First-principles data

orthorhombic MoAl2 (space group Cmcm), (001)-oriented surface, 5.5 Å thick film; HSE06; workfunction 4.30 eV